DFT results

Calculations on β1-AlCu3 [Fm-3m] (ε_[111] = -0.75%, uniaxial) with PBEsol yield a wavenumber of the lowest-lying optical phonon at the Brillouin zone centre (negative if imaginary) of 161.5 1/cm.
Calculations on SiI4 [Pa-3] with PBE yield a theoretical energy gap of 2.80 eV.
With r²SCAN, we obtain for AuCY3 [Pnma] a heat of formation of -0.62 eV/atom.
Calculations on Ag5In2Mg [I4/mmm] with r²SCAN yield a smallest silver–silver separation d_min of 2.92 Å, a closest Ag–In contact distance of 2.92 Å and a closest Mg–Ag contact distance of 2.92 Å.
With PBEsol+DMFT at 600 K with a fixed double counting, paramagnetic, we obtain for AlCo5Si2 [Pbam] an energy gap from paramagnetic DMFT of 0.0 eV, a DMFT mass enhancement 1/Z of 1.60, a DMFT electronic specific heat coefficient per formula unit of 36.5 mJ/(mol K²), a largest equal-time local moment along one axis in DMFT of 1.42 Bohr magnetons and a largest dynamically screened local magnetic moment along a single axis in the paramagnetic phase (DMFT) of 0.34 Bohr magnetons.
Calculations on Ca3La2Pd4 [P21/c] with r²SCAN yield a DOS at E_F of 0.44 per eV per atom.
With r²SCAN, we obtain for CCaO5Te [Pbca] a conduction-band effective mass along a of 1.1 m₀, an effective electron mass in the c direction of 2.6 m₀ and an electron m* (∥ b) of 3.3 m₀.
With LDA, we obtain for the (100) surface of Mo5Ag [C2/m] (7.7 Å film) a WF of 4.39 eV.
With r²SCAN, we obtain for B2MgO6Pt [R-3] (at a temperature of 600 K) an a-axis lattice thermal conductivity of a single 100 nm grain of 9.7 W/m-K, a lattice thermal conductivity along the b axis within a single 100 nm grain of 9.7 W/m-K and a phonon thermal conductivity in the c direction inside one 100 nm grain of 4.7 W/m-K.
Calculations on Al2Ge4Y3 [C2/m] with r²SCAN yield an imaginary dielectric function ε_2 (interband only) at 0.5 eV of 31, an imaginary dielectric function ε_2 (interband only) at 0.75 eV of 18, an imaginary dielectric function ε_2 (interband only) at 1 eV of 17, an imaginary dielectric function ε_2 (interband only) at 1.25 eV of 17, an imaginary dielectric function ε_2 (interband only) at 1.5 eV of 18 and an imaginary dielectric function ε_2 (interband only) at 2 eV of 20.
Calculations on Br3Ti [P-1] with r2SCAN+U+rVV10 shifted to the HSE06 gap yield a refractive index at 589 nm at 54° to the c axis of 2.09, a RI at 589 nm (vibration direction 30° from b) of 2.19 and a refractive index for 589 nm light polarised at an angle of 26° to the a-axis of 2.35.
With r2SCAN+rVV10, we obtain for Bi2O2Te (112) [I4/mmm] a surface energy per unit area of 0.60 J m-2.
Calculations on Hf4PdPt [P4/mmm] with r²SCAN yield a heat of formation of -0.66 eV/atom.
With r2SCAN+U, we obtain for BaFe2Nb2O9 [Fmm2] a 2p-projected electron count per O site in the occupied bands of 5.0 and an O 2p-band center vs. VBM (occupied states) of -2.67 eV.
With a dielectric-dependent hybrid + SOC, we obtain for a β-Ga2O3/β-AlInxGa1−xO3 (x = 0.5) heterostructure, (001) orientation, at the in-plane lattice constant of β-AlIn0.5Ga0.5O3 a CBM of β-AlIn0.5Ga0.5O3 relative to β-Ga2O3 of 0.215 eV, a theoretical E_g(β-Ga2O3) of 4.89 eV and a theoretical E_g(β-AlIn0.5Ga0.5O3) of 5.13 eV.
Calculations on the 119Sn Mössbauer parameters of PuRb2Se4Sn [P2/m] with r2SCAN+rVV10 yield a Sn IS vs. CaSnO3 or SnO2 of 3.46 mm/s, a quadrupolar splitting for Sn of -0.12 mm/s, a V_zz(Sn) of 1.46 ×10²¹ V/m² and an EFG asymmetry parameter η at the Sn site of 0.05.